We ran r²SCAN+rVV10 on C16H18Cu3N2O18P4 (P-1) and found that its mean field temperature is 107 K, its Curie Weiss temperature is -98 K, its magnon bandwidth is 47 meV and its fastest magnon speed is 33 km/s. We ran r2SCAN meta-GGA on Sc2MnInC (P4/mmm) and found that its mean field temperature is 1530 K, its magnon bandwidth is 294 meV and its fastest magnon speed is 90 km/s. We ran r2SCAN meta-GGA on RbFe2Cl8 (C2/m) and found that its mean field temperature is 203 K, its magnon bandwidth is 43 meV and its fastest magnon speed is 9.0 km/s. We ran r²SCAN+rVV10 on C9H3FMn2O6 (C2/c) and found that its mean field temperature is 30 K, its Curie Weiss temperature is -61 K, its magnon bandwidth is 3.7 meV and its fastest magnon speed is 1.4 km/s. When TaVMn2Fe2Ge2 (P-4m2) is calculated with r2SCAN meta-GGA, the mean field temperature is 1320 K and the Curie Weiss temperature is -426 K. We ran r2SCAN meta-GGA on Ti3MnRu2 (P4/mmm) and found that its mean field temperature is 1590 K and its Curie Weiss temperature is 1510 K. When Ti2Ni (Fd-3m) is calculated with r2SCAN meta-GGA, the mean field temperature is 10 K, the Curie Weiss temperature is 10 K and the magnon bandwidth is 39 meV. We ran r²SCAN+U on Ag2ZnFeF7 (Imma) and found that its mean field temperature is 143 K, its Curie Weiss temperature is -147 K, its magnon bandwidth is 15 meV, its fastest magnon speed is 8.2 km/s and its slowest magnon speed is 1.5 km/s.